DFT results

DFT (r2SCAN) run on rhombohedral Na2Mn3Cl8 [R-3m, rhombohedral], uud spin arrangement finished: net magnetization = 0.38 μB per atom
hybrid DFT (HSE06) run on alpha-Al2O3 [R-3c, rhombohedral], Ni interstitial defect finished: (-2/0) CTL above the VBM = 7.39 eV, (-2/0) CTL below the CBM = 0.71 eV
DFT (r2SCAN) run on SrAlRuO6 [P312], at 600 K finished: lattice contribution to the thermal conductivity parallel to a = 2.1 W/m·K, b-axis lattice thermal conductivity = 2.1 W/m·K, κph ∥ c = 1.3 W/m·K
r2SCAN+rVV10 run on monoclinic La4GaSe2S [P2/m, monoclinic] finished: electric field gradient (EFG) Vzz at gallium nuclei = 4.40 ×10²¹ V/m², η of the EFG at Ga = 0.01, absolute value of eQV_zz/h at the gallium nucleus = 18.2 MHz, max. NQR freq. (Ga) = 9.10 MHz, electric field gradient (EFG) Vzz at sulfur nuclei = -1.16 ×10²¹ V/m², η of the EFG at S = 0.54
DFT (r2SCAN) run on tetragonal LaMg2H7 [P41212, tetragonal] finished: B/G ratio = 1.41, speed of sound (longitudinal) = 6.24 km/s, vt = 3.77 km/s, average sound velocity = 4.17 km/s, Debye temperature θD = 584 K, κ_min = 1.7 W/m·K
DFT (r2SCAN) run on tetragonal CaHgZn2Te4 [I-4, tetragonal] finished: hole effective mass (harmonic mean over directions) = 0.332 m₀
DFT (r2SCAN) run on trigonal Ba4Ta2O9 [P-3c1, trigonal] finished: mean Ba Bader volume = 24.6 Å³, mean Ta Bader volume = 9.6 Å³, mean O Bader volume = 15.7 Å³
Stillinger-Weber (force field) run on monoclinic Cd4HgTeSSe3 [Pm, monoclinic] finished: polycrystalline shear wave velocity = 2.092 km/s, ΘD (elastic) = 227.6 K
r2SCAN+U run on Sr2Mn2O5 [Cmmm] finished: energy above hull (E_hull) = 66 meV per atom, ρ = 5.22 g/cm³
DFT (r2SCAN) run on orthorhombic BaMgO2 [Cmcm, orthorhombic] finished: Fröhlich coupling constant α for electrons = 2.91, electron polaron stabilization energy = 148 meV, polaron-renormalized electron effective mass = 1.1 m₀, dimensionless Fröhlich hole–phonon coupling constant = 5.17, polaron binding energy for holes = 270 meV, mean energy of the longitudinal polar phonons = 49 meV
DFT-PBEsol run on trigonal TiCo2NiSi5 [P3m1, trigonal], Mn substitutional on Ti, 1/4 substitution finished: ΔE_sub = 1.03 eV
HSE06+BSE run on zircon-type BNbO4 finished: binding energy Eb of the lowest-energy direct exciton = 0.406 eV, lowest bright exciton energy = 3.860 eV, refractive index at 589 nm including excitonic effects = 2.451
r2SCAN+rVV10 run on half-Heusler TaFeSb [F-43m] finished: electron effective mass = 0.35 m₀
DFT (r2SCAN) run on La4PtAg [F-43m] finished: DOS(EF) (with SOC) = 1.04 per eV per atom
DFT (r2SCAN) run on monoclinic SrCa3Mg4Si8O24 [P2, monoclinic] finished: average Bader charge of Sr = 1.64 e, average Bader charge of Ca = 1.64 e, average Bader charge of Mg = 1.77 e, average Bader charge of Si = 3.32 e, average Bader charge of O = -1.67 e
DFT (r2SCAN) run on hexagonal Sc3CuGa5 [P-62m, hexagonal] finished: maximum ρλ over the transport axes = 23.3 ×10⁻¹⁶ Ω m²